MS0 predicts that TlFeS2 (thallium iron sulfide) (space group C2/m) (remark: not the ground state; doubtful) has a formation energy of -0.2 eV/atom. GGA-PBEsol gives the CdZn4SSe4(100) surface (space group I-4m2) (8.0 Å film) a surface energy of 0.4 J/m2. GGA-PBEsol predicts that FeTeSe (space group P2/m) has a volume of 18 Å³/atom. r2SCAN + SOC predicts that Y2CdGe2 (yttrium cadmium germanide) (space group P4/mbm) (remark: The undoped crystal's own electrons and holes change the coefficient by 10 μV/K or more up to 10²¹ per cm³ at 300 K, up to 10²¹ at 600 K and up to 10²¹ at 900 K, and the second set's often at heavier doping and lower temperature too. Those values, of which some even have their sign reversed, hang on the overlap, and on giving electrons and holes the same relaxation time. r2SCAN can close a real gap. HSE06 gives these bands no gap) has a undoped Seebeck coefficient with scattering by density of states (300 K) of -2 μV/K, a undoped Seebeck coefficient with scattering by density of states (600 K) of 0 μV/K and a undoped Seebeck coefficient with scattering by density of states (900 K) of 3 μV/K. vdW-DF-cx predicts that C15 NbCo2 (space group Fd-3m) (remark: doubtful: it includes the strain energy of another functional's geometry) has a formation energy of -0.2 eV/atom. As measured, it has a formation enthalpy of -13.7 kcal/mol (298 K). r²SCAN gives amorphous W51Hf39Ni10 (remark: a learned potential made the glass; some cells are partly ordered; this method failed its lab check) a total thermal conductivity (600 K) of 9.73 W/(m K). r²SCAN gives MgAgAu intermetallic (space group Imm2) an interband ε2 (3 eV) of 5.7 and an interband ε2 (5 eV) of 4.0. r²SCAN predicts that LiCuCO3 (space group Ibca) has an energy above hull of 56 meV/atom, a cohesive energy of 5.04 eV/atom and a density of 3.41 g/cm³. r2SCAN+rVV10 gives Hg3ZrS2Cl6 (space group P2_1/c) a shear modulus of 12 GPa and a Young's modulus of 31 GPa. r2SCAN + SOC gives CaIn2As2 (space group R-3m) (remark: The undoped crystal's own electrons and holes change the coefficient by 10 μV/K or more up to 10¹⁸ per cm³ at 600 K and up to 10¹⁹ at 900 K, and the second set's often at heavier doping and lower temperature too. Those values hang on the gap, and on giving electrons and holes the same relaxation time. r2SCAN usually makes a gap too narrow. HSE06 gives these bands a gap of 0.44 eV) a undoped Seebeck coefficient with scattering by density of states (300 K) of -477 μV/K, a undoped Seebeck coefficient with scattering by density of states (600 K) of -220 μV/K and a undoped Seebeck coefficient with scattering by density of states (900 K) of -106 μV/K. r2SCAN+rVV10 predicts that cubic Sc2O3(110) covered by face-centered cubic Pd(100) has a shortest distance across of 2.08 Å and an interface dipole of 1.46 eV. r2SCAN+rVV10 with HSE06 band edges predicts that a Cu3Au-type NbIr3(110) contact to orthorhombic perovskite YScO3(100) (remark: this method failed a lab check: a barrier's change between two metals on one substrate) has an electron barrier of 2.60 eV and a hole barrier of 3.70 eV.